Simulation summary

When LaPt4B (space group P6/mmm) is calculated with r2SCAN, the EFG asymmetry parameter η at the B site is 0.00.
We ran r²SCAN+rVV10 on orthorhombic Sc2Nb3Ge3 (space group #38) and found that its formation energy is -0.72 eV/atom.
We ran r²SCAN+rVV10 on 1T-VS2 and found that its density is 3.62 g/cm3.
We ran r²SCAN+rVV10 with HSE06 band edges on a missing Cu atom (VCu) in stannite Cu2ZnSiTe4 (space group #121) and found that its charge-state transition level (0/-) referenced to the VBM is 0.04 eV and its charge-state transition level (0/-) under the CBM is 0.99 eV.
We ran r2SCAN on orthorhombic La2CuGa3 (space group #69) and found that its unscreened Drude plasma energy is 2.82 eV, its minimum unscreened plasma energy over polarizations is 2.72 eV, its lowest-energy plasmon is 12.84 eV, its solar absorptance at zero transmittance is 49 %, its visible transmittance T_vis at a film thickness of 10 nm is 31 % and its width of the hyperbolic region is 0.00 eV.
When orthorhombic CsNa2Bi (space group #59) (external pressure of 6 GPa) is calculated with HSE06, the density is 5.807 g/cm3, the ⟨dNN⟩ is 3.301 Å, the smallest first-neighbour distance of cesium is 3.302 Å, the distance from Cs to its farthest first-shell neighbor is 5.392 Å and the dilatation ΔV/V is -32.98 %.
We ran r²SCAN+rVV10 on Cs5U2S4AtCl8 (space group Immm) and found that its EFG Vzz (S) is 23.7 ×10²¹ V/m², its EFG asymmetry parameter η at the S site is 0.05, its S quadrupolar coupling magnitude is 39.8 MHz, its max. NQR freq. (S) is 19.9 MHz, its EFG Vzz (At) is -2.14 ×10²¹ V/m² and its EFG asymmetry parameter η at the At site is 0.32.
We ran HSE06 on tetragonal TaAu3Al2 (space group #123) (remark: doubtful: it includes the strain energy of another functional's geometry) and found that its formation energy is -0.22 eV/atom.
When tetragonal Co3Ga2 (space group #123) (compare: mixture) is calculated with BEEF-vdW, the E_f (BEEF-vdW) is -0.138 eV/atom, the BEEF-vdW ensemble standard deviation of the formation energy is 0.100 eV/atom, the ensemble error estimate for the energy with respect to the mixture of competing phases is 7 meV atom⁻¹ and the fraction of the ensemble in which it is lower in energy than the mixture of competing phases is 0.00 %.
We ran r2SCAN on tetragonal Ca4LaPd5 (space group #123) and found that its reflectance at 450 nm is 44 %, its reflectance at 550 nm is 62 %, its reflectance at 633 nm is 66 % and its reflectance at 650 nm is 67 %.
When orthorhombic Ba2Au3Bi (space group #69) is calculated with r2SCAN, the mean atoms-in-molecules (AIM) basin volume for Ba is 27.6 Å^3, the mean atoms-in-molecules (AIM) basin volume for Au is 31.0 Å^3 and the mean atoms-in-molecules (AIM) basin volume for Bi is 37.2 Å^3.
We ran r2SCAN on tetragonal VCrMn2 (space group #123) (remark: metallic, and in good metals electrons carry most of the heat) and found that its ratio of bulk to shear moduli (K/G) is 1.12, its vl is 5.72 km/s, its vt is 3.65 km/s, its average sound velocity is 4.01 km/s, its T_Debye is 497 K and its κph,min is 1.3 W m-1 K-1.
When tetragonal Cu4TiSe4 (space group #121) is calculated with r2SCAN (remark: signs depend on the cell's orientation), the e14 coefficient is 0.14 C/m2 and the e36 coefficient is 0.02 C/m2.
When RbLuFeO3 (space group Cmcm) is calculated with r²SCAN+U, the mean atomic volume is 16.7 A^3/atom.
We ran r2SCAN on rhombohedral CaAg2Au4Ge (space group #166) and found that its N(EF) with SOC is 0.24 per eV per atom.
We ran PBEsol on monoclinic Ca4HfPtO8 (space group #10) and found that its absorption edge at α = 10 μm⁻¹ is 3.454 eV, its 589 nm reflectivity is 16.59 %, its real part of the complex refractive index at 589 nm is 2.374, its k (589 nm) is 0.024, its real part of the complex refractive index at 193 nm is 2.155 and its k (193 nm) is 1.094.
We ran r2SCAN on tetragonal BaCuAl3 (space group #107) and found that its mean atomic volume is 22.0 A^3/atom.
When tetragonal La5Sc2Mg (space group #107) is calculated with r2SCAN, the resistivity–mean free path product along the worst axis is 24.5 ×10⁻¹⁶ Ω m².
When orthorhombic Cs3F5 (space group #43) is calculated with HSE06, the calculated band-gap energy is 2.52 eV.
When PdAs2O6 (space group P-31m) is calculated with r2SCAN, the net spin moment is 0.00 Bohr magnetons per atom.
When trigonal Mg6PtHf5I36 (space group #150) is calculated with HSEsol, the density is 5.23 g/cm3 and the energy above the convex hull of competing phases is 1 meV atom⁻¹.
We ran HSE06 on La3N2Cl3 (space group Cmcm) and found that its calculated band-gap energy is 2.25 eV.
We ran PBEsol on orthorhombic Pt3Sb2(110) (space group #72) (thickness t = 11.1 Å) and found that its work function is 4.54 eV.
When O vacancy in Ag3BO3 (space group R-3c) is calculated with r²SCAN with HSE06 band edges (remark: further charges may be stable), the no-phonon line energy for electron trapping by the defect in charge state +2 is 1.13 eV, the reorganisation energy λ for electron capture by a centre of charge +2 is 0.40 eV, the ⟨ħω⟩ (e⁻ capture, initial q = +2) is 31 meV, the lower limit of the Huang-Rhys parameter for electron capture at q = +2 is 13.1, the classical electron capture barrier for charge state +2 is 0.33 eV and the photoluminescence peak energy for radiative recombination of a conduction-band electron with the defect in charge state +2 is 0.73 eV.
When orthorhombic HfTi3Ir4 (space group #44) is calculated with PET-OMat-S (machine-learned potential), the formation energy is -0.86 eV/atom.
We ran r2SCAN on trigonal YMgAlGe2 (space group #156) and found that its EFG asymmetry parameter η at the Al site is 0.00, its Al quadrupolar coupling magnitude is 1.88 MHz and its max. NQR freq. (Al) is 0.565 MHz.
We ran r2SCAN on orthorhombic VSnSb (space group #70) and found that its EFG Vzz (Sb) is -15.2 ×10²¹ V/m², its EFG asymmetry parameter η at the Sb site is 0.63, its Sb quadrupolar coupling magnitude is 199 MHz and its max. NQR freq. (Sb) is 56.0 MHz.
We ran DD-RSH-CAM on H at an interstitial site (H_i) in orthorhombic Al4CO4 (space group #36) and found that its charge-state transition level (+/-) referenced to the VBM is 4.66 eV and its charge-state transition level (+/-) under the CBM is 2.06 eV.
When cubic Cs3SbS3 (space group #198) is calculated with r²SCAN+rVV10, the average phonon frequency of the Cs atoms is 54 cm⁻¹, the average phonon frequency of the Sb atoms is 117 cm⁻¹ and the average phonon frequency of the S atoms is 185 cm⁻¹.
When pre-perovskite PbTiO3 (space group I4/m) is calculated with r2SCAN, the directionally averaged hole effective mass (harmonic mean) is 1.107 m₀.
When orthorhombic CsKS3 (space group #36) is calculated with r²SCAN+rVV10, the E above hull is 0.0 meV atom⁻¹, the E_coh is 3.18 eV/atom and the density is 2.99 g/cm3.
When trigonal CaMg2B30C6N24 (space group #147) is calculated with r2SCAN, the bulk modulus B0 is 120 GPa.